Computed values

- Sr2NiIr3Ge4 (space group P-4m2): r2SCAN plasma frequency 3.83 eV, rms Fermi velocity 4.42 ×10⁵ m/s, resistivity times mean free path 16.0 ×10⁻¹⁶ Ω m², lowest plasma frequency 1.97 eV, highest plasma frequency 4.48 eV, resistivity times mean free path along best axis 11.8 ×10⁻¹⁶ Ω m²
- YInTeO6 (space group P312): r2SCAN bulk modulus 149 GPa
- hexagonal Ge2 Mn3 Nb3 Si1 (space group P-62m): r2SCAN mean Bader basin volume (Nb) 15.2 Å³, mean Bader basin volume (Mn) 12.3 Å³, mean Bader basin volume (Ge) 18.5 Å³, mean Bader basin volume (Si) 16.2 Å³
- cubic intermetallic MgRuNiAl(110) surface (space group F-43m), 8.4 Å film: PBEsol (remark: doubtful) density of states within about 0.2 eV of the Fermi level 0.797 states/eV per atom
- monoclinic C4H16CoN11O3 (space group C2/c): HSE06 calculated band gap 3.8 eV
- monoclinic intermetallic Ta4NiIr7 (space group C2/m): r2SCAN lowest optical phonon at the zone centre (negative if imaginary) 61.25 cm⁻¹
- scheelite-type BaWO4 (space group I41/a), -1% biaxial strain in the (001) plane: PBEsol volume 16 Å³/atom
- rhombohedral C2 Ca1 F6 O6 S2 (space group R-3), freestanding sheet, 1 layer: SevenNet-0+D3(BJ) (machine-learned potential) cleavage energy 0.1 J/m2
- rhombohedral potassium lithium yttrium iodide (KLi2YI6) (space group R3): r2SCAN+rVV10 energy above hull 34 meV/atom, cohesive energy 3.23 eV/atom, density 4.08 g/cm³, formation energy with spin-orbit coupling -1.488 eV/atom
- tetragonal B2 La1 N1 Rh2 (space group I4/mmm): r2SCAN mean Bader basin volume (La) 18.6 Å³, mean Bader basin volume (Rh) 16.4 Å³, mean Bader basin volume (B) 5.6 Å³, mean Bader basin volume (N) 13.1 Å³
- tetragonal As1 O8 V1 Y2 (space group I-4m2), hole carriers: r2SCAN + spin-orbit coupling Seebeck coefficient at 600 K (doping 1e+18 per cm³) 826 μV/K, Seebeck coefficient at 600 K (doping 1e+19 per cm³) 628 μV/K, Seebeck coefficient at 600 K (doping 1e+20 per cm³) 430 μV/K, Seebeck coefficient at 600 K (doping 1e+21 per cm³) 242 μV/K
- SbRuO3 (space group Pm-3m): WC calculated band gap 0.0 eV